We ran PET-OMat-S+D3(BJ) (machine-learned potential) on yttrium aluminum nitride (YAlN₂) (P4/mmm) and found that its conventional cell volume is 47.73 Å³, its number of atoms in the cell is 4 and its volume per atom is 11.93 Å³.
When magnesium scandium oxide (MgSc₂O₄) (Cmcm) is calculated with DFT-r2SCAN, the conventional cell volume is 305.2 Å³ and the number of formula units Z is 4.
When Si₃As₄ (Fd-3m) is calculated with DFT-PBEsol, the unit cell volume is 1100 Å³ and the number of formula units Z is 8.
We ran SevenNet-0 (machine-learned potential) on magnesium niobium carbide (MgNb₂C) (R3m) and found that its unit cell volume (hexagonal axes) is 192.0 Å³ and its number of atoms in the cell is 12.
We ran DFT-PBEsol on V3Rh5 (Amm2) and found that its cell volume V is 211.4 Å³ and its number of formula units Z is 2.
We ran MEAM (force field) on intermetallic Mn₄FeNi₃ (Fmm2) and found that its conventional cell volume (Z = 4) is 378.6 Å³.
We ran DFT-PBE on LaYO3 (P3m1) and found that its conventional cell volume (5 atoms) is 76.18 Å³ and its volume per atom is 15.24 Å³.
We ran DFT-PBE on Be2AlNi3 (P-3m1) and found that its unit-cell volume (Z = 1) is 60.63 Å³.
When WRu4Al3 (Cmmm) is calculated with DFT-r2SCAN, the unit cell volume (32 atoms) is 438.3 Å³.
When VPdPt2 (P4/mmm) is calculated with DFT-r2SCAN, the unit cell volume is 58.82 Å³, the number of formula units Z is 1 and the volume per atom is 14.70 Å³.
When intermetallic FeCo₃Pd₂ (P-3m1) is calculated with DFT-r2SCAN, the conventional cell volume is 75.95 Å³ and the number of formula units Z is 1.
We ran r2SCAN+D3(BJ)-ATM on AuSnAs (C2) and found that its volume of the conventional unit cell (Z = 4) is 295.3 Å³.
We ran r2SCAN+SOC on intermetallic SrAl₂PtPb (I4mm) and found that its cell volume is 228.2 Å³ and its number of formula units Z is 2.
We ran DFT-r2SCAN on intermetallic NbMoRu₃Co₃ (Pm) and found that its unit cell volume is 103.2 Å³, its number of atoms in the cell is 8 and its volume per atom is 12.91 Å³.
We ran DFT (LDA) on Ga₂SbAs (Cm) and found that its unit cell volume is 603.7 Å³ and its number of formula units Z is 6.
When tiemannite (mercury selenide) is calculated with DFT-PBEsol, the cell volume V is 230.7 Å³ and the number of atoms in the cell is 8.
We ran MACE-MPA-0 (machine-learned potential) on ordered AlP₀.₂As₀.₈ (Imm2) and found that its unit cell volume is 456.1 Å³ and its number of atoms in the cell is 20.
When intermetallic NbRh₃Ga₂ (P4/mmm) is calculated with DFT-r2SCAN, the conventional cell volume is 85.24 Å³ and the number of atoms in the cell is 6.
We ran DFT-r2SCAN on gold silver chloride (AuAgCl₆) (P312) and found that its unit-cell volume is 188.6 Å³ and its number of formula units Z is 1.
When La₆AsP₃Se₂ (C2) is calculated with HSEsol+SOC, the conventional cell volume (Z = 2) is 656.3 Å³.
When CsIBr₆ (P-1) is calculated with DFT-PBEsol, the unit-cell volume is 312.1 Å³ and the number of formula units Z is 1.
When NaSiBO4 (I-4) is calculated with DFT-r2SCAN, the cell volume is 149.9 Å³ and the number of atoms in the cell is 14.
We ran r2SCAN+rVV10 on GeBrCl₄ (P-3) and found that its volume of the conventional unit cell is 436.9 Å³ and its number of formula units Z is 2.
We ran DFT-r2SCAN on olivine-type Mg₂SiS₄ and found that its unit cell volume is 560.6 Å³, its number of atoms in the cell is 28 and its volume per atom is 20.02 Å³.